Calculated properties

Crystal	Space group	Case	Theory	Remark	Result	expt.
LuSb2O4Cl	P4/mmm	neutral Cl vacancy (V_Cl), 32-atom simulation cell	HSE06	doubtful	net spin magnetisation per cell 0.000 Bohr magnetons; largest on-site spin moment 0.000 Bohr magnetons	-
neodymium scandium oxide	Pnma	-	r²SCAN	-	shortest Sc–O distance 2.09 angstrom; shortest Nd–O distance 2.34 angstrom	-
In2HfSe3	P2_1/m	-	HSE06	-	computed minimum vertical gap between the valence and conduction bands 0.62 eV; computed electronic band gap E_g with SOC included 0.15 eV; computed lowest direct energy gap with spin–orbit effects 0.62 eV	-
AgGa0.9Al0.1O2	R-3m	random alloy	HSE06	-	computed electronic band gap 2.11 eV	-
PbTe	P63/mmc	+1% uniaxial strain along [0001]	PBEsol0	-	energy at which optical absorption first reaches 10 per micrometre 2.260 eV; optical reflectivity at a wavelength of 589 nm 46.70 %; n(589 nm) 5.312; extinction coefficient at 589 nm 0.156; n(193 nm) 0.671; extinction coefficient at 193 nm 2.220	unstrained PbTe (rock-salt, Fm-3m): refractive index = 5.65 (near infrared)
NiAl on H-terminated diamond(111)	-	-	r²SCAN	-	specific interfacial energy 0.90 J/m2	-
(100)-oriented MoRu4Al3 surface	I4/mmm	slab thickness = 10.6 Å	PBEsol	-	N(E) within ~0.2 eV of E_F 0.692 states/eV per atom	-
Ba3Sc2O5Se	P4/mmm	-	r2SCAN shifted to the HSE06 gap	-	direct optical absorption onset E_onset at 1 μm⁻¹ 4.07 eV; computed absorption onset energy minus bandgap 0.64 eV; direct optical absorption onset E_onset at 10 μm⁻¹ 4.78 eV; direct absorption coefficient at 589 nm 0.00 per μm; ideal solar cell efficiency for a 0.5 μm thick absorber with direct absorption only 0.1 %	-
CuGa5Te8	C2	-	r2SCAN and r2SCAN+rVV10	-	highest polar LO phonon frequency 234 1/cm	-
Fr2NaCmBr6	Fm-3m	-	r2SCAN+rVV10	-	average phonon frequency of the Fr atoms 32 1/cm; average phonon frequency of the Na atoms 168 1/cm; Cm-projected mean phonon frequency 86 1/cm; average phonon frequency of the Br atoms 83 1/cm	-
Y2ZnSe4 spinel	-	Se interstitial (Se_i), growth conditions most conducive to defect formation	r2SCAN+rVV10 with HSE06 band edges	-	formation energy ΔE_f with the Fermi level at the center of the bandgap 1.70 eV	-
Hf2SnN	R3m	-	PET-OMat-S (machine-learned potential)	-	heat of formation -1.05 eV/atom	-
Zr3WN6	Cmc21	-	r²SCAN	-	electron effective mass along the c axis 0.81 m₀; electron m* (∥ a) 0.91 m₀; electron effective mass m_e* along the b direction 2.1 m₀	-
Ba3SrMo4O16	P1	-	r²SCAN	signs depend on the cell's orientation	SHG tensor component d33 -0.20 pm/V; SHG tensor component d16 0.17 pm/V; SHG tensor component d32 0.10 pm/V; SHG tensor component d22 -0.08 pm/V; SHG tensor component d13 0.07 pm/V; SHG tensor component d23 -0.07 pm/V	-
ScZrRuIr	F-43m	-	r²SCAN	-	shortest Sc–Ir distance 2.80 angstrom; shortest Zr–Ru distance 2.80 angstrom	-
alpha-copper(II) orthovanadate	P-1	-	PBEsol+DMFT at 600 K	-	proportion of states on the magnetic ions at the poorer edge of the DMFT band gap, defined as 0 if the gap is absent or set by a broad band 41 %	-